La₃AcCu₂O₈ in P4mm by r²SCAN+U => total magnetic moment per atom 0.00 μ_B/atom
LaSn₃Si₃ in Pmma by r²SCAN => total magnetic moment per atom 0.00 μ_B/atom
Ni₂HfZrS₆ in I4₁md by r²SCAN+rVV10 => total magnetic moment per atom 0.00 μ_B/atom
Si₂OF₆ in R3̄ by r²SCAN => total magnetic moment per atom 0.00 μ_B/atom
V₇Rh₆ in R3̄m by r²SCAN => total magnetic moment per atom 0.00 μ_B/atom
MnCo₄In₃ in C2/m by HISS => total magnetic moment per atom 1.41 μ_B/atom
RbBC8 in Pm by r²SCAN+rVV10 => total magnetic moment per atom 0.00 μ_B/atom
CaMnSiS₄ in Pmn2₁ by r²SCAN => total magnetic moment per atom 0.00 μ_B/atom
Cd₂SiTe₄ in I4̄ by HSE06+D3 => total magnetic moment per atom 0.00 μ_B/atom
LiBe₃Al₄B₄ in P4̄3m by r²SCAN => total magnetic moment per atom 0.00 μ_B/atom
zinc tellurite (ZnTeO₃) in Pnma by r²SCAN => total magnetic moment per atom 0.00 μ_B/atom
KSr₂BiO₅ in Immm by r²SCAN => total magnetic moment per atom 0.00 μ_B/atom
FePt₂Zn in P4/mmm, (001) biaxial strain, ε = -1.2% by BLYP => total magnetic moment per atom 0.85 μ_B/atom
ZnScGaO₄ in R3m by r²SCAN+rVV10 => total magnetic moment per atom 0.00 μ_B/atom
Ru2NbIn in Fm-3m by r²SCAN => total magnetic moment per atom 0.00 μ_B/atom
2H-MoTe2 in P63/mmc by r²SCAN+rVV10 => total magnetic moment per atom 0.00 μ_B/atom
Sc₂Mg₃Co₃ in R3̄m by r²SCAN => total magnetic moment per atom 0.22 μ_B/atom
ordered Cd₀.₅Zn₀.₅S in R3m by rev-vdW-DF2 => total magnetic moment per atom 0.00 μ_B/atom
Rb₃MnO₄ in I4̄2m, at 2 gigapascals by PBEsol => total magnetic moment per atom 0.25 μ_B/atom
distrontium iridium tetroxide (Sr₂IrO₄) in P4/mmm, (100) biaxial strain, ε = -3% by HSE06 => total magnetic moment per atom 0.00 μ_B/atom [measured: unstrained Sr2IrO4 (I41/acd): saturation moment per atom = 0.02 μB (weak ferromagnetic net moment from canted spins)]
Mg₃HfMn₂N₆ in C2/m by PBEsol+SOC (remark: not the ground state) => total magnetic moment per atom 0.50 μ_B/atom
YFeGe2 in P21/m by r²SCAN => total magnetic moment per atom 0.00 μ_B/atom
Li5AlH8 in Cmmm by r²SCAN => total magnetic moment per atom 0.00 μ_B/atom
C49 zirconium disilicide by r²SCAN => total magnetic moment per atom 0.00 μ_B/atom